Simulation summary

With DFT-r2SCAN, we obtain for rhombohedral Cs2O12ScW3 (R-3m) a NN W–O separation of 1.87 Å, a NN Sc–O separation of 2.09 Å and a NN Cs–O separation of 3.20 Å.
With DFT-r2SCAN, we obtain for rhombohedral Ga7S10 (R32) a NN Ga–S separation of 2.21 Å.
With DFT-r2SCAN, we obtain for orthorhombic MgTiZn4 (Pmmm) a dNN(Zn–Zn) of 2.43 Å, a NN Ti–Zn separation of 2.86 Å and a NN Mg–Zn separation of 2.89 Å.
With DFT-r2SCAN, we obtain for Zr5NbRu6 (Immm) a NN Nb–Ru separation of 2.77 Å and a NN Zr–Ru separation of 2.77 Å.
With r²SCAN+rVV10, we obtain for trigonal AsSe (P-3m1) a dNN(As–As) of 2.53 Å and a NN As–Se separation of 2.61 Å.
Calculations on monoclinic C11H11ClO3 (P2_1) with r²SCAN+rVV10 yield a NN C–H separation of 1.08 Å, a NN C–O separation of 1.21 Å, a dNN(C–C) of 1.34 Å and a NN C–Cl separation of 1.72 Å.
Calculations on LaSiBO5 (P31) with DFT-r2SCAN yield a NN B–O separation of 1.44 Å, a NN Si–O separation of 1.60 Å and a NN La–O separation of 2.41 Å.
With r²SCAN+rVV10, we obtain for C18H15IO (P21) a NN C–H separation of 1.08 Å, a dNN(C–C) of 1.21 Å, a NN C–O separation of 1.43 Å and a NN C–I separation of 2.15 Å.
Calculations on trigonal GaI8In2Rb (P-3) with r²SCAN+rVV10 yield a NN In–I separation of 2.72 Å, a NN Ga–I separation of 3.20 Å and a NN Rb–I separation of 4.29 Å.
With DFT-r2SCAN, we obtain for orthorhombic Mg5SrZn3 (Cmcm) a NN Mg–Zn separation of 2.65 Å and a NN Sr–Zn separation of 3.51 Å.
Calculations on C16H14BN6Tl (P21) with r²SCAN+rVV10 yield a NN C–H separation of 1.08 Å, a NN B–H separation of 1.21 Å, a NN C–N separation of 1.34 Å, a dNN(N–N) of 1.34 Å, a dNN(C–C) of 1.38 Å and a NN Tl–N separation of 2.64 Å.
Calculations on tetragonal LaMn2O7Sr2 (I4mm) with r²SCAN+U yield a NN Mn–O separation of 1.89 Å, a NN La–O separation of 2.35 Å and a NN Sr–O separation of 2.48 Å.
With DFT-r2SCAN, we obtain for tetragonal O6PuRb2Tl (I4/mmm) a NN Pu–O separation of 1.90 Å, a NN Tl–O separation of 2.00 Å and a NN Rb–O separation of 3.07 Å.
With r²SCAN+U, we obtain for monoclinic MnO6SbZn2 (P2_1/m) a NN Mn–O separation of 1.92 Å, a NN Sb–O separation of 1.93 Å and a NN Zn–O separation of 1.98 Å.
Calculations on tetragonal Ga4InPd (I4/mcm) with DFT-r2SCAN yield a dNN(Ga–Ga) of 2.62 Å and a NN Pd–In separation of 2.65 Å.
Calculations on rhombohedral AsBa2Pd6Sb (R-3m) with DFT-r2SCAN yield a NN Pd–As separation of 2.42 Å, a NN Pd–Sb separation of 2.61 Å and a NN Ba–Pd separation of 3.33 Å.
With r²SCAN+rVV10, we obtain for K2NaSnAs2 (Ibam) a NN Sn–As separation of 2.81 Å, a NN Na–As separation of 2.98 Å and a NN K–As separation of 3.37 Å.
Calculations on Ce2NdTb3N6 (C2/m) with DFT-r2SCAN yield a NN Tb–N separation of 2.45 Å, a NN Ce–N separation of 2.50 Å and a NN Nd–N separation of 2.56 Å.
With DFT-r2SCAN, we obtain for BaNiP (Cmce) a NN Ni–P separation of 2.17 Å and a NN Ba–Ni separation of 3.30 Å.
Calculations on CaAl2P2 (P63/mmc) with DFT-r2SCAN yield a NN Al–P separation of 2.43 Å and a NN Ca–P separation of 2.92 Å.
Calculations on tetragonal AlMo2Si (P4mm) with DFT-r2SCAN yield a NN Mo–Si separation of 2.63 Å, a NN Al–Si separation of 2.66 Å and a NN Mo–Al separation of 2.67 Å.
Calculations on tetragonal S2SnSr (P4/mmm) with r²SCAN+rVV10 yield a NN Sn–S separation of 2.95 Å and a NN Sr–S separation of 2.95 Å.
With DFT-r2SCAN, we obtain for monoclinic Ag2Ba2CuF14Mg (C2/c) a NN Cu–F separation of 1.89 Å, a NN Mg–F separation of 1.99 Å, a NN Ag–F separation of 2.06 Å and a NN Ba–F separation of 2.66 Å.
Calculations on tetragonal AlCuGeS4 (I-4) with DFT-r2SCAN yield a NN Ge–S separation of 2.23 Å, a NN Al–S separation of 2.27 Å and a NN Cu–S separation of 2.30 Å.
Calculations on orthorhombic In2LaNi4Y (Pmm2) with DFT-r2SCAN yield a dNN(Ni–Ni) of 2.49 Å, a NN Ni–In separation of 2.59 Å, a NN La–Ni separation of 2.66 Å and a NN Y–Ni separation of 2.69 Å.
Calculations on Cd2UO5 (C2/c) with DFT-r2SCAN yield a NN U–O separation of 1.97 Å and a NN Cd–O separation of 2.16 Å.
With DFT-r2SCAN, we obtain for orthorhombic EuIrSn2 (Cmcm) a NN Ir–Sn separation of 2.74 Å and a NN Eu–Ir separation of 3.11 Å.
With r²SCAN+rVV10, we obtain for rhombohedral Ag4CdCl8 (R-3) a NN Ag–Cl separation of 2.53 Å and a NN Cd–Cl separation of 2.64 Å.
With DFT-r2SCAN, we obtain for MnFeAl4 (P4/mmm) a NN Fe–Al separation of 2.50 Å and a NN Mn–Al separation of 2.58 Å.
Calculations on rhombohedral CdHgSeTe (R3m) with r²SCAN+rVV10 yield a NN Hg–Se separation of 2.67 Å, a NN Cd–Se separation of 2.69 Å and a NN Hg–Te separation of 2.79 Å.
With DFT-r2SCAN, we obtain for cubic Co4MgY (F-43m) a dNN(Co–Co) of 2.48 Å, a NN Mg–Co separation of 2.91 Å and a NN Y–Co separation of 2.91 Å.
Calculations on tetragonal AlNiTa2 (P4mm) with DFT-r2SCAN yield a NN Ni–Al separation of 2.45 Å, a NN Ta–Ni separation of 2.69 Å and a dNN(Ta–Ta) of 2.82 Å.